Si on Ga's site in alpha-Ga2O3 [R-3c] (in the growth that favours it most) was studied in r²SCAN with HSE06 band edges (remark: further charges may be stable), where its defect formation energy with EF halfway between the VBM and CBM equals -0.31 eV.
Tellurium at the antimony position in BaSb2Se4 [P2_1/c] (Wyckoff position 4e (0.01, 0.51, 0.36), at the chemical potential limit most favorable to the defect) was studied in r²SCAN+rVV10 with HSE06 band edges, where its defect formation energy with EF halfway between the VBM and CBM equals 0.44 eV.
An antimony self-interstitial in CuPdSbS3 [P2_12_12_1] (growth conditions most conducive to defect formation) was studied in r²SCAN with HSE06 band edges (remark: further charges may be stable), where its defect formation energy with EF halfway between the VBM and CBM equals 2.58 eV.
A selenium vacancy in MgZn2Se3 [Cc] (Wyckoff position 4a at (0.39, 0.08, 0.13), chemical potentials most favourable to the defect) was studied in r²SCAN with HSE06 band edges (remark: further charges may be stable), where its defect formation energy with EF halfway between the VBM and CBM equals 1.94 eV.